First-principles data

Ge3Sn4C5 [P3m1] was studied in PET-OMat-S (machine-learned potential), where its conventional cell volume (Z = 1) equals 202.9 Å³.
Ga4Al2PSb3As2 [P1] was studied in r²SCAN, where its conventional cell volume equals 304.1 Å³ and its number of formula units Z equals 1.
Ni2Ga2O5 [Cm] was studied in r2SCAN+U, where its conventional cell volume equals 362.5 Å³, its number of formula units Z equals 4 and its volume per atom equals 10.07 Å³.
Within PBEsol, Mo6RhNi [Pm-3] is found to have a conventional cell volume (8 atoms) of 116.3 Å³ and a volume per atom of 14.54 Å³.
Sc2OsPt3Zn2 [R3m] was studied in r²SCAN, where its conventional cell volume (hexagonal axes, 24 atoms) equals 371.3 Å³ and its volume per atom equals 15.47 Å³.
Within PET-MAD-S 1.6 (machine-learned potential), LiCuP2 [C2/m] is found to have a conventional cell volume of 142.8 Å³ and a number of atoms in the cell of 8.
NaRhTe2 [P-3m1] was studied in revM06, where its conventional cell volume (Z = 1) equals 99.85 Å³ and its volume per atom equals 24.96 Å³.
Ba2AlIn3O8 [P3] was studied in PBEsol+D3(BJ), where its conventional cell volume equals 246.1 Å³ and its number of formula units Z equals 1.
FeGe2 [I4/mcm] was studied in SCAN+rVV10, where its conventional cell volume (12 atoms) equals 165.9 Å³.
HfNb2Mo [Immm] was studied in PBEsol, where its conventional cell volume equals 141.7 Å³, its number of formula units Z equals 2 and its volume per atom equals 17.71 Å³.
Within PBEsol, BaBiAsO6 [P312] is found to have a conventional cell volume (9 atoms) of 139.0 Å³.
Within PBEsol, AlAgCu2 [P4mm] is found to have a conventional cell volume of 53.86 Å³ and a number of formula units Z of 1.
Mg3CdS4 [Pm-3m] was studied in r2SCAN+rVV10, where its conventional cell volume equals 145.6 Å³, its number of formula units Z equals 1 and its volume per atom equals 18.20 Å³.
face-centered cubic Ni was studied in MEAM (force field), where its conventional cell volume (4 atoms) equals 43.67 Å³.
ZrMo [P4/nmm] was studied in vdW-DF-cx, where its conventional cell volume (Z = 2) equals 73.68 Å³.
Fe5Pt3 [P4/mmm] was studied in r²SCAN, where its conventional cell volume (8 atoms) equals 105.6 Å³.
In2Al3As4Sb [Cm] was studied in r2SCAN+D3(BJ)-ATM, where its conventional cell volume (20 atoms) equals 516.9 Å³.
Within r²SCAN, BaSr2Sc2O6 [I4/mmm] is found to have a conventional cell volume of 347.2 Å³, a number of atoms in the cell of 22 and a volume per atom of 15.78 Å³.
LiZrPdAl [P-43m] was studied in r²SCAN, where its conventional cell volume (16 atoms) equals 257.6 Å³ and its volume per atom equals 16.10 Å³.
Within MEAM (force field), Fe4Co3Ni [Pmmm] is found to have a conventional cell volume (Z = 1) of 93.07 Å³.
CuAlO2 [I-42d] was studied in r²SCAN, where its conventional cell volume equals 174.7 Å³, its number of formula units Z equals 4 and its volume per atom equals 10.92 Å³.
Y6MgIn5 [Cmmm] was studied in r²SCAN, where its conventional cell volume equals 635.5 Å³ and its number of formula units Z equals 2.
Within r2SCAN+D4, AgNOF6 [R3] is found to have a conventional cell volume (hexagonal axes) of 347.2 Å³ and a number of formula units Z of 3.
LiGdHfO4 [Pnma] was studied in r²SCAN, where its conventional cell volume equals 337.4 Å³ and its number of formula units Z equals 4.